Computed values

Calculations on orthorhombic MnCuAs (space group Pmm2) with SevenNet-l3i5 (machine-learned potential) yield a conventional cell volume (Z = 2) of 86.01 Å³ and a volume per atom of 14.34 Å³.
With r²SCAN, we obtain for rhombohedral BaCeO3 (space group R-3c) a conventional cell volume (hexagonal axes, 30 atoms) of 515.1 Å³ and a volume per atom of 17.17 Å³.
Calculations on orthorhombic InMn₂Hf₃ (space group Cmmm) with HSE06 (remark: doubtful: a missing or small moment may come from starting with too little spin, or none) yield a conventional cell volume (Z = 2) of 213.2 Å³.
With optB88-vdW, we obtain for tetragonal Nb₃Se₂ (space group I4/mmm) a conventional cell volume of 201.0 Å³ and a number of atoms in the cell of 10.
With r²SCAN, we obtain for tetragonal SnLa (space group I4₁/amd) a conventional cell volume of 517.8 Å³ and a number of formula units Z of 8.
Calculations on tetragonal iron monoxide (space group I4̄m2) with r²SCAN+rVV10 yield a conventional cell volume (4 atoms) of 46.12 Å³.
Calculations on RbCu2VS4 (space group Ama2) with PBEsol yield a conventional cell volume (32 atoms) of 705.5 Å³ and a volume per atom of 22.05 Å³.
With r²SCAN, we obtain for tetragonal LiPdZr₄ (space group P4/mmm) a conventional cell volume (6 atoms) of 124.1 Å³.
Calculations on orthorhombic ZrYSi₂ (space group Pmmn) with r²SCAN yield a conventional cell volume (8 atoms) of 156.8 Å³.
Calculations on BaSrTi2O6 (space group P4/mmm) with BLYP yield a conventional cell volume (10 atoms) of 129.8 Å³ and a volume per atom of 12.98 Å³.
With r²SCAN+rVV10, we obtain for monoclinic SnLiCsAs₂ (space group C2/m) a conventional cell volume (Z = 4) of 609.0 Å³.
Calculations on hexagonal Bi₂MnZr₃Hf₃ (space group P6̄2m) with r²SCAN yield a conventional cell volume (9 atoms) of 200.1 Å³.
With PBEsol, we obtain for MnFeCo2 (space group P4mm) (remark: doubtful) a conventional cell volume of 40.98 Å³, a number of atoms in the cell of 4 and a volume per atom of 10.25 Å³.
With CHGNet 0.3.0 (machine-learned potential), we obtain for tetragonal GaNi₃ (space group I4/mmm) a conventional cell volume of 91.09 Å³ and a number of formula units Z of 2.
Calculations on rhombohedral Fe₂AsBr (space group R3̄m) with PET-OMat-S (machine-learned potential) yield a conventional cell volume (hexagonal axes) of 217.2 Å³ and a number of formula units Z of 3.
With r²SCAN+U, we obtain for Ba2NiPdO5 (space group P21/c) a conventional cell volume (Z = 4) of 576.0 Å³ and a volume per atom of 16.00 Å³.